Calculated properties

| formula | symmetry | theory | remark | result |
|---|---|---|---|---|
| yttrium oxide fluoride | #61 | r2SCAN | - | phonon cut-off frequency ν$_{max}$ 595 cm⁻¹; frequency of the uppermost LO branch as q → 0 595 cm⁻¹; average phonon frequency 301 cm⁻¹; first-moment Debye temperature 577 K; widest gap in the phonon density of states 0 cm⁻¹; ZPE 55.9 meV per atom |
| SrAgAs | #189 | r2SCAN | may be too low, without LO-TO splitting | phonon cut-off frequency ν$_{max}$ 179 cm⁻¹ |
| NbNiB | #63 | r2SCAN | - | phonon cut-off frequency ν$_{max}$ 807 cm⁻¹; average phonon frequency 333 cm⁻¹; first-moment Debye temperature 639 K; widest gap in the phonon density of states 210 cm⁻¹; ZPE 61.9 meV per atom; constant-volume specific heat capacity at 298 K 0.363 J/(g K) |
| iron(III) hypophosphite | #148 | r²SCAN+rVV10 | - | phonon cut-off frequency ν$_{max}$ 2509 cm⁻¹; average phonon frequency 817 cm⁻¹; first-moment Debye temperature 1567 K; widest gap in the phonon density of states 1234 cm⁻¹; ZPE 151.9 meV per atom; constant-volume specific heat capacity at 298 K 0.806 J/(g K) |
| La4FeGa3O12 | P-1 | r²SCAN+U | - | phonon cut-off frequency ν$_{max}$ 699 cm⁻¹; average phonon frequency 311 cm⁻¹; first-moment Debye temperature 598 K; widest gap in the phonon density of states 29 cm⁻¹; ZPE 57.9 meV per atom; constant-volume specific heat capacity at 298 K 0.399 J/(g K) |
| Ti4GaC2 | Cmcm | r2SCAN | - | phonon cut-off frequency ν$_{max}$ 631 cm⁻¹; average phonon frequency 336 cm⁻¹; first-moment Debye temperature 645 K; widest gap in the phonon density of states 120 cm⁻¹; ZPE 62.5 meV per atom; constant-volume specific heat capacity at 298 K 0.484 J/(g K) |
| Ba2 K3 S6 U1 | No. 12 | r²SCAN+rVV10 | - | phonon cut-off frequency ν$_{max}$ 309 cm⁻¹; average phonon frequency 154 cm⁻¹; first-moment Debye temperature 295 K; widest gap in the phonon density of states 8 cm⁻¹; ZPE 28.6 meV per atom; constant-volume specific heat capacity at 298 K 0.345 J/(g K) |
| NaTbS$_{2}$ | #166 | r2SCAN | - | phonon cut-off frequency ν$_{max}$ 311 cm⁻¹; frequency of the uppermost LO branch as q → 0 311 cm⁻¹; average phonon frequency 178 cm⁻¹; first-moment Debye temperature 341 K; widest gap in the phonon density of states 0 cm⁻¹; ZPE 33.0 meV per atom |
| manganese tetraphosphide | #9 | r2SCAN | - | phonon cut-off frequency ν$_{max}$ 545 cm⁻¹; frequency of the uppermost LO branch as q → 0 537 cm⁻¹; average phonon frequency 343 cm⁻¹; first-moment Debye temperature 658 K; widest gap in the phonon density of states 0 cm⁻¹; ZPE 63.8 meV per atom |
| Nowotny–Juza lithium zinc nitride | - | r2SCAN | - | phonon cut-off frequency ν$_{max}$ 614 cm⁻¹; frequency of the uppermost LO branch as q → 0 614 cm⁻¹; average phonon frequency 364 cm⁻¹; first-moment Debye temperature 699 K; widest gap in the phonon density of states 118 cm⁻¹; ZPE 67.7 meV per atom |
| ReGaSi | P4/nmm | r2SCAN | - | phonon cut-off frequency ν$_{max}$ 482 cm⁻¹; frequency of the uppermost LO branch as q → 0 482 cm⁻¹; average phonon frequency 235 cm⁻¹; first-moment Debye temperature 450 K; widest gap in the phonon density of states 22 cm⁻¹; ZPE 43.7 meV per atom |
| RbAuSe | #63 | r²SCAN+rVV10 | - | phonon cut-off frequency ν$_{max}$ 243 cm⁻¹; frequency of the uppermost LO branch as q → 0 243 cm⁻¹ |
| Cu$_{3}$PtO$_{6}$ | #146 | r2SCAN | may be too low, without LO-TO splitting | phonon cut-off frequency ν$_{max}$ 622 cm⁻¹ |
| Nb$_{2}$NiRuSn$_{2}$ | #122 | r2SCAN | - | phonon cut-off frequency ν$_{max}$ 279 cm⁻¹; frequency of the uppermost LO branch as q → 0 279 cm⁻¹; average phonon frequency 180 cm⁻¹; first-moment Debye temperature 345 K; widest gap in the phonon density of states 0 cm⁻¹; ZPE 33.5 meV per atom |
| Sb$_{3}$O$_{4}$Cl | #13 | r2SCAN | - | phonon cut-off frequency ν$_{max}$ 770 cm⁻¹; frequency of the uppermost LO branch as q → 0 770 cm⁻¹; average phonon frequency 271 cm⁻¹; first-moment Debye temperature 520 K; widest gap in the phonon density of states 15 cm⁻¹; ZPE 50.4 meV per atom |
| CaCo2Ga3 | Cmcm | r2SCAN | - | phonon cut-off frequency ν$_{max}$ 300 cm⁻¹; average phonon frequency 170 cm⁻¹; first-moment Debye temperature 326 K; widest gap in the phonon density of states 0 cm⁻¹; ZPE 31.6 meV per atom; constant-volume specific heat capacity at 298 K 0.383 J/(g K) |
| Cs2VO(P2O7) | Pnma | r²SCAN+U | - | phonon cut-off frequency ν$_{max}$ 1257 cm⁻¹; frequency of the uppermost LO branch as q → 0 1256 cm⁻¹; average phonon frequency 434 cm⁻¹; first-moment Debye temperature 833 K; widest gap in the phonon density of states 142 cm⁻¹; ZPE 80.7 meV per atom |
| HfRuIrAl | F-43m | r2SCAN | may be too low, without LO-TO splitting | phonon cut-off frequency ν$_{max}$ 353 cm⁻¹ |
| Ba$_{3}$Ir(CN)$_{3}$ | #176 | r2SCAN | - | phonon cut-off frequency ν$_{max}$ 1780 cm⁻¹; average phonon frequency 401 cm⁻¹; first-moment Debye temperature 769 K; widest gap in the phonon density of states 1095 cm⁻¹; ZPE 74.6 meV per atom; constant-volume specific heat capacity at 298 K 0.279 J/(g K) |
| CaLaAlO4 | I4mm | r2SCAN | - | phonon cut-off frequency ν$_{max}$ 795 cm⁻¹; frequency of the uppermost LO branch as q → 0 778 cm⁻¹; average phonon frequency 344 cm⁻¹; first-moment Debye temperature 660 K; widest gap in the phonon density of states 0 cm⁻¹; ZPE 64.0 meV per atom |
| Cs$_{2}$HgPdCl$_{6}$ | #139 | r²SCAN+rVV10 | - | phonon cut-off frequency ν$_{max}$ 340 cm⁻¹; frequency of the uppermost LO branch as q → 0 340 cm⁻¹; average phonon frequency 125 cm⁻¹; first-moment Debye temperature 240 K; widest gap in the phonon density of states 86 cm⁻¹; ZPE 23.3 meV per atom |
| strontium dihydroxide | #62 | r2SCAN | - | phonon cut-off frequency ν$_{max}$ 3784 cm⁻¹; average phonon frequency 802 cm⁻¹; first-moment Debye temperature 1538 K; widest gap in the phonon density of states 2576 cm⁻¹; ZPE 149.1 meV per atom; constant-volume specific heat capacity at 298 K 0.681 J/(g K) |
| AgC$_{2}$N$_{2}$H$_{4}$S | #2 | r²SCAN+rVV10 | - | phonon cut-off frequency ν$_{max}$ 3481 cm⁻¹; frequency of the uppermost LO branch as q → 0 3481 cm⁻¹; average phonon frequency 1000 cm⁻¹; first-moment Debye temperature 1919 K; widest gap in the phonon density of states 836 cm⁻¹; ZPE 186.0 meV per atom |
| C$_{5}$H$_{10}$N$_{2}$O | #9 | r²SCAN+rVV10 | - | phonon cut-off frequency ν$_{max}$ 3375 cm⁻¹; frequency of the uppermost LO branch as q → 0 3375 cm⁻¹; average phonon frequency 1243 cm⁻¹; first-moment Debye temperature 2384 K; widest gap in the phonon density of states 1069 cm⁻¹; ZPE 231.2 meV per atom |
| α-barium borate | - | r2SCAN | - | phonon cut-off frequency ν$_{max}$ 1536 cm⁻¹; average phonon frequency 562 cm⁻¹; first-moment Debye temperature 1079 K; widest gap in the phonon density of states 188 cm⁻¹; ZPE 104.6 meV per atom; constant-volume specific heat capacity at 298 K 0.476 J/(g K) |
| Sr$_{2}$Mn$_{2}$O$_{4}$Se | #62 | r2SCAN | - | phonon cut-off frequency ν$_{max}$ 664 cm⁻¹; average phonon frequency 293 cm⁻¹; first-moment Debye temperature 563 K; widest gap in the phonon density of states 24 cm⁻¹; ZPE 54.6 meV per atom; constant-volume specific heat capacity at 298 K 0.429 J/(g K) |
| K$_{2}$NaGaAs$_{2}$ | #72 | r²SCAN+rVV10 | - | phonon cut-off frequency ν$_{max}$ 235 cm⁻¹; frequency of the uppermost LO branch as q → 0 233 cm⁻¹; average phonon frequency 135 cm⁻¹; first-moment Debye temperature 260 K; widest gap in the phonon density of states 0 cm⁻¹; ZPE 25.2 meV per atom |
| Sr$_{4}$GeN$_{4}$ | #14 | r2SCAN | - | phonon cut-off frequency ν$_{max}$ 640 cm⁻¹; frequency of the uppermost LO branch as q → 0 640 cm⁻¹; average phonon frequency 265 cm⁻¹; first-moment Debye temperature 508 K; widest gap in the phonon density of states 27 cm⁻¹; ZPE 49.2 meV per atom |
| MoSeS | P-3m1 | r²SCAN+rVV10 | - | phonon cut-off frequency ν$_{max}$ 446 cm⁻¹; average phonon frequency 248 cm⁻¹; first-moment Debye temperature 476 K; widest gap in the phonon density of states 41 cm⁻¹; ZPE 46.1 meV per atom; constant-volume specific heat capacity at 298 K 0.317 J/(g K) |
| NbP2S8 | P-4n2 | r2SCAN | - | phonon cut-off frequency ν$_{max}$ 659 cm⁻¹; frequency of the uppermost LO branch as q → 0 655 cm⁻¹; average phonon frequency 281 cm⁻¹; first-moment Debye temperature 539 K; widest gap in the phonon density of states 63 cm⁻¹; ZPE 52.2 meV per atom |
| CuAl2-type Ta2Ni | I4/mcm | r2SCAN | - | phonon cut-off frequency ν$_{max}$ 346 cm⁻¹; average phonon frequency 161 cm⁻¹; first-moment Debye temperature 310 K; widest gap in the phonon density of states 0 cm⁻¹; ZPE 30.0 meV per atom; constant-volume specific heat capacity at 298 K 0.168 J/(g K) |
| Bi$_{4}$MnS$_{7}$ | #12 | r²SCAN+rVV10 | - | phonon cut-off frequency ν$_{max}$ 311 cm⁻¹; frequency of the uppermost LO branch as q → 0 308 cm⁻¹ |